Q: What does r2SCAN give for Mg2N8Si5 (Cc)?
A: The highest electromechanical coupling k² in the thickness-shear mode is 0.6 %, the largest effective e31 of a substrate-clamped film is 0.30 C m⁻² and the maximum thin-film energy harvesting figure of merit is 1.0 GPa.

Task: estimate the r2SCAN result for BiGaO3 (Pmc2_1).
Answer: highest electromechanical coupling k² in the thickness-shear mode 28.6 % and largest effective e31 of a substrate-clamped film 3.64 C m⁻²

Q: What does r2SCAN+rVV10 and r2SCAN give for CdBeTe2 (P-4m2)?
A: The highest electromechanical coupling k² in the thickness-shear mode is 0.0 %, the largest effective e31 of a substrate-clamped film is 0.01 C m⁻² and the maximum thin-film energy harvesting figure of merit is 0 GPa.

Task: estimate the r2SCAN result for Zn3(BO3)(PO4) (Cm).
Answer: highest electromechanical coupling k² in the thickness-shear mode 15.0 %, largest effective e31 of a substrate-clamped film 1.15 C m⁻² and maximum thin-film energy harvesting figure of merit 15.1 GPa

Q: What does r2SCAN+U and HSE06 give for Cr2GeNiO6 (R3)?
A: The highest electromechanical coupling k² in the thickness-shear mode is 1.5 %, the largest effective e31 of a substrate-clamped film is 0.36 C m⁻² and the maximum thin-film energy harvesting figure of merit is 1.4 GPa.

Task: estimate the r2SCAN result for La3O24Y13 (P1).
Answer: highest electromechanical coupling k² in the thickness-shear mode 0.1 %, largest effective e31 of a substrate-clamped film 0.07 C m⁻² and maximum thin-film energy harvesting figure of merit 0.04 GPa

Q: What does r2SCAN+rVV10 and r2SCAN give for CuAu-ordered In0.5Al0.5As (P-4m2)?
A: The highest electromechanical coupling k² in the thickness-shear mode is 0.0 %, the largest effective e31 of a substrate-clamped film is 0.04 C m⁻² and the maximum thin-film energy harvesting figure of merit is 0 GPa.

Task: estimate the r2SCAN+U and HSE06 result for Mg2FeTeO6 (P1).
Answer: highest electromechanical coupling k² in the thickness-shear mode 2.1 %, largest effective e31 of a substrate-clamped film 0.50 C m⁻² and maximum thin-film energy harvesting figure of merit 2.8 GPa